{"compound": "WC-type ZrS", "space_group": "P-6m2", "system": "+2% biaxial strain in the (10-10) plane, other dimensions held", "method": "HISS", "remark": "without LO-TO splitting", "maximum zone-center phonon frequency (no LO-TO splitting) [cm^-1]": 322}
{"compound": "rock-salt CsCl", "space_group": "Fm-3m", "method": "r2SCAN+rVV10", "gravimetric heat capacity at constant volume (298 K) [kJ/(kg K)]": 0.292}
{"compound": "SSc2Se2", "space_group": "C2/m", "system": "at 600 K", "method": "r2SCAN", "cutoff frequency for 50% of the phonon heat transport [cm^-1]": 56, "cutoff frequency for 90% of the phonon heat transport [cm^-1]": 146}
{"compound": "C3SnZr4", "space_group": "P6_3/mmc", "method": "PBEsol", "magnetic moment [μB per atom]": 0.00}
{"compound": "BHO3Yb", "space_group": "P2_1/c", "method": "r2SCAN", "ωp [eV]": 0.52, "√⟨v_F²⟩ [×10⁵ m/s]": 1.29, "ρ0 × λ [×10⁻¹⁶ Ω m²]": 452, "ωp,min [eV]": 0.49, "maximum plasma frequency [eV]": 0.57, "resistivity–mean free path product along the best axis [×10⁻¹⁶ Ω m²]": 357}
{"compound": "P7V12", "space_group": "P-6", "method": "r2SCAN", "intensity reflection coefficient at 450 nm [%]": 55, "intensity reflection coefficient at 550 nm [%]": 60, "intensity reflection coefficient at 633 nm [%]": 61, "intensity reflection coefficient at 650 nm [%]": 61}
{"compound": "Co5NbTi6", "space_group": "Immm", "method": "r2SCAN", "density of states at the Fermi energy [per eV per atom]": 0.48}
{"compound": "TaMnRuAl", "space_group": "F-43m", "method": "r2SCAN", "formation enthalpy [eV/atom]": -0.44}
{"compound": "Cu6O7Si2", "space_group": "P2/c", "method": "GW (G0W0 from r2SCAN)", "theoretical minimum direct band gap [eV]": 1.397}
{"compound": "Mg7Pt4Sr3", "space_group": "C2/m", "method": "r2SCAN", "elastic stiffness constant C11 [GPa]": 86.8, "elastic stiffness constant C12 [GPa]": 46.6, "elastic stiffness constant C13 [GPa]": 32.9, "elastic stiffness constant C22 [GPa]": 89.5, "elastic stiffness constant C23 [GPa]": 48.3, "elastic stiffness constant C33 [GPa]": 85.2}
{"compound": "Cl11Hg5Tl", "space_group": "C2/m", "system": "valence-band holes", "method": "r2SCAN + SOC", "peak thermoelectric power factor per relaxation time at 300 K [×10¹⁰ W/(m K² s)]": 14, "peak thermoelectric power factor per relaxation time at 600 K [×10¹⁰ W/(m K² s)]": 18, "peak thermoelectric power factor per relaxation time at 900 K [×10¹⁰ W/(m K² s)]": 20}
{"compound": "Ga2In5Sn", "space_group": "P-1", "method": "r2SCAN", "ε2 at 3 eV excluding the intraband (Drude) term": 6.4, "ε2 at 5 eV excluding the intraband (Drude) term": 1.4}